r²SCAN run on La2Cu2Ga [P4/mbm] finished: volume of the conventional unit cell (10 atoms) = 229.4 Å³
r²SCAN run on La3PbB [Pm-3m, no. 221] finished: unit cell volume = 152.7 Å³, number of atoms in the cell = 5
r²SCAN run on LuCo3O6 [P212121] finished: conventional cell volume = 750.4 Å³, number of formula units Z = 8
rev-vdW-DF2 run on TlPb2BiAsF5 [P3m1, no. 156] finished: volume of the unit cell = 219.6 Å³, number of formula units Z = 1
LDA run on Pt2Te3 [P63/mmc, no. 194] finished: volume of the conventional unit cell = 225.1 Å³, number of atoms in the cell = 10
HSE06 run on BaHfNb2O8 [P-3m1, no. 164] finished: volume of the conventional unit cell = 216.1 Å³, number of formula units Z = 1
LDA run on GaAl2AsSb2 [Imm2, no. 44] finished: unit cell volume (Z = 2) = 313.7 Å³, volume per atom = 26.14 Å³
WC run on KTlI2 [R3m, no. 160] finished: unit cell volume (hexagonal axes, Z = 3) = 509.2 Å³